First-principles data

DFT (r2SCAN) predicts that Zr8ZnSn2 in C2/m has a formation energy relative to the convex hull of 108 meV/atom, a cohesion energy of 5.13 eV/atom, an electronic DOS g(EF) of 1.12 per eV per atom, a γ_band of 29.1 mJ/(mol K²), a mass density of 7.08 g/cc and a ΔHf (incl. SOC) of -0.263 eV/atom.

DFT (r2SCAN) gives RuTcHfSb in F4̄3m a formation energy relative to the convex hull of 0.0 meV/atom, a cohesion energy of 5.89 eV/atom, an electronic DOS g(EF) of 0.007 per eV per atom, a γ_band of 0.068 mJ/(mol K²), a mass density of 12.55 g/cc and a ΔHf (incl. SOC) of -0.524 eV/atom.

r2SCAN+U predicts that Cr₃GaNa₃O₈ in R3̄m has a formation energy relative to the convex hull of 55 meV/atom, an electronic DOS g(EF) of 0.33 per eV per atom, a γ_band of 11.6 mJ/(mol K²) and a mass density of 4.36 g/cc.

DFT (r2SCAN) predicts that ZnZrHfN in Cmcm has a formation energy relative to the convex hull of 69 meV/atom, a cohesion energy of 5.68 eV/atom, an electronic DOS g(EF) of 0.42 per eV per atom, a γ_band of 3.92 mJ/(mol K²), a mass density of 9.47 g/cc and a ΔHf (incl. SOC) of -1.100 eV/atom.